Simulation summary

AsBiMnO5 (No. 2), (001) face, terminated by O over As, from the bulk band edges by r2SCAN+U → surface ionization potential (IP) 6.74 eV
AsSe3Si (No. 148), (01-18) face, terminated by Se over Se, As (out of SiAs), Si (out of SiAs), Se, Se and Se, from the bulk band edges by r2SCAN+rVV10 → surface ionization potential (IP) 5.38 eV
CrCuS4Sn (No. 74), (110) face, terminated by a half-occupied layer of Cu over S, from the bulk band edges by HSE → surface ionization potential (IP) 6.02 eV
Mo2S4Te2W (No. 8), 2D slab, 2 layers by rVV10 → surface ionization potential (IP) 5.07 eV
Ca6HfO8 (No. 69), (102) face by r²SCAN → surface ionization potential (IP) 4.47 eV
K3NpO4(OH)2·2H2O (No. 14), (100) face, terminated by H over O and K, from the bulk band edges by r²SCAN → surface ionization potential (IP) 4.38 eV
ClDyMoO4 (No. 12), (100) face, terminated by O over Cl and Mo, from the bulk band edges by r²SCAN (remark: 4f levels left out) → surface ionization potential (IP) 9.08 eV
HgZn2S3 (Fdd2), (132) surface, ending in HgZn2S3 over HgZn2S3, from the bulk band edges by HSE → surface ionization potential (IP) 6.53 eV
C10H18N2O7 (No. 7), (010) face, terminated by H (out of CHO) over O (out of CO), HO (out of H2O), H (out of H2O), CH, C (out of CO), CO (out of CHO) and C, from the bulk band edges by r2SCAN+rVV10 → surface ionization potential (IP) 6.91 eV
yttrium oxysulphate (No. 15), (001) face, terminated by Y over O, from the bulk band edges by HSE → surface ionization potential (IP) 6.46 eV
Sn2Mo2S5Se3 (Cm), sheet, 2 layers by r2SCAN+D3(BJ)-ATM (remark: doubtful) → surface ionization potential (IP) 5.34 eV
Cu4NiS7Si2 (No. 1), (-111) face, terminated by Si over S, from the bulk band edges by r²SCAN → surface ionization potential (IP) 4.59 eV